| Compound | Space group | Case | Theory | Remark | Calculated band gap [eV] |
|---|---|---|---|---|---|
| orthorhombic Ni5 Pt7 | Cmmm | - | HSE06 | - | 0.00 |
| trigonal Cs3 Cu2 F9 K1 | P-3m1 | - | HSE06 | - | 0.89 |
| monoclinic Ca2 Nb1 O6 Pd1 | P21/m | - | HSE06 | - | 1.58 |
| trigonal Co2 P2 Ti1 | P-3m1 | - | SCAN | - | 0.00 |
| tetragonal Br5 Cs2 F1 Re1 | I4mm | (100) face, 14.9 Å film | HISS | not the ground state | 3.49 |
| hexagonal In1 Zr3 | P63/mmc | - | HSE06 | - | 0.00 |
| Cs5OBrCl2 | Immm | - | r²SCAN+rVV10 | - | 1.05 |
| triclinic C4H16N10O6Se | P-1 | - | r²SCAN+rVV10 | - | 3.29 |
| brucite magnesium dihydroxide | P-3m1 | - | HSE06+D3 | - | 6.56 |
| orthorhombic Si2 Ti1 W1 | Pmn21 | - | LDA | - | 0.00 |
| Ni2CuGa | P4/mmm | - | WC | - | 0.00 |
| TiZrS2Se2 | P-3m1 | - | HSE06+D3(BJ) | - | 0.74 |
| InGa3Te4 | P63mc | - | HSE06 | - | 1.19 |
| AlB3O6 | C2/c | - | HSE06 | - | 8.85 |
| AgZn2F5 | Cmcm | - | r2SCAN | - | 1.88 |
| tetragonal Co1 Mn1 Rh1 Ta1 | I-4m2 | - | PBEsol+DMFT | - | 0.00 |